{"formula": "columbite CdNb2O6", "case": "(110) surface plane", "xc": "r2SCAN", "surface energy γ [J m-2]": 0.97}
{"formula": "Fe4 P2 Zr1", "sg": "P4_2/mnm, #136", "case": "(001) surface plane, top layer Fe4 P2 Zr1, then Fe4 P2 Zr1", "xc": "r2SCAN", "surface energy γ [J m-2]": 2.10}
{"formula": "P1 Pd4", "sg": "I4_1/a, #88", "case": "(110) surface plane, 3.6 Å thin film", "xc": "r2SCAN+rVV10", "surface energy γ [J m-2]": 1.61}
{"formula": "AgNiF3", "sg": "Cmcm", "case": "(010) surface, ending in Ag over 2 F", "xc": "r2SCAN+U", "surface energy γ [J m-2]": 0.72}